r2SCAN+U run on triclinic BaO20Ti11 (P-1, triclinic) finished: field gradient Vzz (Ba) = -6.19 ×10²¹ V/m², field gradient's asymmetry (Ba) = 0.73, quadrupole coupling size (Ba) = 35.3 MHz, highest NQR line (Ba) = 19.2 MHz